DFT results

DFT-PBEsol gives Sr2Zr3O8 in C2/m a unit cell volume (26 atoms) of 393.1 Å³.

DFT (r2SCAN) predicts that hcp iron has a unit cell volume of 24.34 Å³ and a number of atoms in the cell of 2.

DFT-PBE gives Pb4C3Ge in P-43m, #215 a unit cell volume of 180.3 Å³ and a number of formula units Z of 1.

DFT (r2SCAN) gives the Rb-Au compound Rb2Au3 in Immm, #71 a unit cell volume of 291.6 Å³ and a number of formula units Z of 2.

MS1 predicts that ruthenium platinum phosphide (RuPtP) in F-43m, #216 has a unit cell volume (12 atoms) of 170.4 Å³.

PET-OMAD-S (machine-learned potential) gives indium gallium oxide (InGaO2) in R3m, #160 a unit cell volume (hexagonal axes) of 200.5 Å³ and a number of atoms in the cell of 12.

hybrid DFT (HSE06) gives Zr2Ti4TaMoGe4 in I4mm, #107 a unit cell volume (Z = 2) of 401.4 Å³ and a volume per atom of 16.72 Å³.

optPBE-vdW predicts that Zr3Te2Se in R32, #155 has a unit cell volume (hexagonal axes, Z = 3) of 419.7 Å³ and a volume per atom of 23.32 Å³.

DFT (r2SCAN) predicts that Cs2HgBr3Cl in Cm, #8 has a unit cell volume of 545.1 Å³ and a number of formula units Z of 2.

r2SCAN+rVV10 predicts that chromium(II) bromide (CrBr2) in C2/m, #12 has a unit cell volume of 158.9 Å³ and a number of atoms in the cell of 6.

DFT (r2SCAN) gives LuPtGe3 in I4mm a unit cell volume of 191.1 Å³ and a number of formula units Z of 2.

DFT-PBEsol predicts that FeSi-type chromium monosilicide has a unit cell volume (8 atoms) of 94.08 Å³.

hybrid DFT (HSE06) gives Mg3ZnIn2P2N8 in P1, #1 a unit cell volume of 188.2 Å³, a number of formula units Z of 1 and a volume per atom of 11.76 Å³.

r2SCAN+U predicts that ferric titanate (Fe2TiO5) in P-1, #2 has a unit cell volume (32 atoms) of 335.4 Å³ and a volume per atom of 10.48 Å³.

HSEsol predicts that Ag16In8Al8PoSe31 in P1 has a unit cell volume (64 atoms) of 1648 Å³.

r2SCAN+U gives thallium cobalt ruthenium fluoride (Tl2Co3RuF12) in C2/m, #12 a unit cell volume of 586.4 Å³ and a number of atoms in the cell of 36.

DFT (r2SCAN) predicts that KPbB5O9 in P21/c, #14 has a unit cell volume (Z = 4) of 777.0 Å³ and a volume per atom of 12.14 Å³.

DFT (r2SCAN) gives the V-W-Zn compound V2WZn in P4/mmm, #123 a unit cell volume of 56.92 Å³ and a number of formula units Z of 1.

DFT (r2SCAN) gives the Sr-Pd-Ga compound Sr2Pd4Ga3 in Cmce, #64 a unit cell volume (Z = 4) of 692.6 Å³ and a volume per atom of 19.24 Å³.

SG4 gives Y6Zn2AlIn3 in I4mm a unit cell volume of 573.4 Å³ and a number of atoms in the cell of 24.

r2SCAN+rVV10 predicts that barium bismuth oxide (Ba10Bi4O3) in I4/mmm, #139 has a unit cell volume (Z = 2) of 1150 Å³ and a volume per atom of 33.83 Å³.

DFT (r2SCAN) gives the Co-Ni-Cu compound CoNiCu6 in P3m1, #156 a unit cell volume (Z = 1) of 90.03 Å³.

r2SCAN+rVV10 predicts that LiF·2H2O in C2, #5 has a unit cell volume of 121.4 Å³, a number of atoms in the cell of 16 and a volume per atom of 7.590 Å³.

DFT (r2SCAN) gives cadmium diarsenide (CdAs2) in I4122, #98 a unit cell volume (Z = 4) of 305.1 Å³.

PET-MAD-S 1.6 (machine-learned potential) gives Ti3Zn6SiGe2 in C2/m, #12 a unit cell volume of 348.0 Å³ and a number of formula units Z of 2.

PBE+D3(BJ) predicts that wurtzite aluminum antimonide has a unit cell volume of 116.6 Å³, a number of formula units Z of 2 and a volume per atom of 29.16 Å³.

TM gives Ca2AsP7 in P1 a unit cell volume (10 atoms) of 231.1 Å³.

DFT (LDA) predicts that Y27Ge53 in C2 has a unit cell volume of 3301 Å³ and a number of atoms in the cell of 160.

DFT (r2SCAN) gives the Rh-Ir compound Rh2Ir3 in I4/mmm, #139 a unit cell volume (10 atoms) of 140.1 Å³ and a volume per atom of 14.01 Å³.

TM gives Pd2PTe3 in P-3m1, #164 a unit cell volume of 266.1 Å³, a number of formula units Z of 2 and a volume per atom of 22.17 Å³.

DFT-PBE gives stishovite (silica) a unit cell volume of 48.33 Å³ and a number of formula units Z of 2.

DFT (r2SCAN) gives NbAu in P4/mmm a unit cell volume (2 atoms) of 34.77 Å³.